First-principles data

Q: What does HSE06+SOC give for p-type carriers in monoclinic CaCuTe3Y [P21/m]?
A: The Seebeck coefficient (1e+18 cm⁻³ doping, 900 K) is 494 μV/K, the Seebeck coefficient (1e+19 cm⁻³ doping, 900 K) is 428 μV/K, the Seebeck coefficient (1e+20 cm⁻³ doping, 900 K) is 240 μV/K and the Seebeck coefficient (1e+21 cm⁻³ doping, 900 K) is 74 μV/K.

Q: What does DFT (r2SCAN) give for tetragonal Mg2N2Zn [I4/mmm]?
A: The heat of formation is -0.6 eV per atom.

Task: estimate the DFT (r2SCAN) result for monoclinic Ag6AuZn2 [C2/m].
Answer: elastic modulus c44 43.6 GPa, elastic modulus c55 34.0 GPa, elastic modulus c66 40.2 GPa, elastic modulus c15 -27.7 GPa, elastic modulus c25 5.0 GPa and elastic modulus c35 16.8 GPa

Q: What does hybrid DFT (HSE06) give for tetragonal InPd2Zn [P4/mmm]?
A: The mean atomic volume is 16 Å³ per atom.

Q: What does r²SCAN+U give for orthorhombic FeGaO4Zn [Imma]?
A: The computed minimum direct energy gap is 2.05 eV.

Task: estimate the DFT (r2SCAN) result for tetragonal AlCuV2 [P4/mmm].
Answer: interband imaginary permittivity ε″ at 0.5 eV 41, interband imaginary permittivity ε″ at 0.75 eV 21, interband imaginary permittivity ε″ at 1 eV 22, interband imaginary permittivity ε″ at 1.25 eV 16, interband imaginary permittivity ε″ at 1.5 eV 18 and interband imaginary permittivity ε″ at 2 eV 23

Q: What does r²SCAN+rVV10 with HSE06 band edges give for CH on PtSeTe (remark: this method failed a lab check: barrier for holes)?
A: The valence band offset of PtSeTe with respect to CH is 0.610 eV.

Q: What does DFT (r2SCAN) give for monoclinic AgF6Rb2Y [P21/c]?
A: The energy separation between the two highest valence bands is 0.00 eV.